Compound, Space group, System, Method, Remark, Result
Co2TeSe3, C2/m, -, r²SCAN+rVV10, -, states at Fermi level with spin-orbit coupling 0.49 per eV per atom
LiCuAg2Cl4, Fmm2, -, r2SCAN, -, volume 23.1 Å³/atom
Al3Na7O8, #2, -, r2SCAN, -, r2SCAN gap without the coupling 3.54 eV
CuPd (110)/Pd2Si (0001) (Fe2P type) stack, -, -, r²SCAN+rVV10, -, work of separation 3.16 J/m²; work of adhesion (at most twice the metal's surface energy) 3.16 J/m²; contact angle 52 degrees; spacing 1.82 Å
SrBiMn2O6, Cm, -, r²SCAN+U, -, field gradient Vzz (Sr) -2.16 ×10²¹ V/m²; field gradient's asymmetry (Sr) 0.07; quadrupole coupling size (Sr) 15.9 MHz; highest NQR line (Sr) 2.65 MHz; field gradient Vzz (Bi) -22.0 ×10²¹ V/m²; field gradient's asymmetry (Bi) 0.30
monoclinic LiVO3, C2/c, holes, r²SCAN + SOC, "The holes are so heavy that they may hop rather than move in bands, which the calculation assumes", highest power factor over relaxation time (300 K) 14 ×10¹⁰ W/(m K² s); highest power factor over relaxation time (600 K) 19 ×10¹⁰ W/(m K² s); highest power factor over relaxation time (900 K) 19 ×10¹⁰ W/(m K² s)
lithium metaplumbate, #15, -, r2SCAN, -, electronic permittivity 4.25; ionic permittivity 34.7; refractive index 2.06; birefringence 0.196; reflectance below the gap 0.120; electronic polarisability 8.07 Å³ per formula unit
O8P2PtSr, #12, -, r2SCAN, -, bulk over shear modulus 1.80; longitudinal sound speed 5.20 km/s; transverse sound speed 2.94 km/s; mean sound speed 3.27 km/s; Debye temperature 417 K; minimum lattice thermal conductivity 1.1 W/(m K)
Cu2IrSc3, #164, -, r2SCAN, -, colour CIELAB (L*) 71; colour CIELAB (a*) -1; colour CIELAB (b*) 11; colour CIELAB (C*) 11
AgB2F8Li, #164, -, r2SCAN, -, gap slope with pressure 27.0 meV/GPa; calculated gap slope with log volume -1.02 eV; calculated least direct gap slope with log volume -1.07 eV; hydrostatic bulk modulus 37.7 GPa
Ba2MoO6U, #225, -, r²SCAN+U, -, mean Bader basin volume (Ba) 23.2 Å³; mean Bader basin volume (U) 14.6 Å³; mean Bader basin volume (Mo) 12.0 Å³; mean Bader basin volume (O) 13.6 Å³
SrBi2O4, C2/m, interstitial H, r²SCAN+rVV10 with HSE06 band edges, -, transition level above valence band (+1/-1) 3.23 eV; transition level below conduction band (+1/-1) 0.50 eV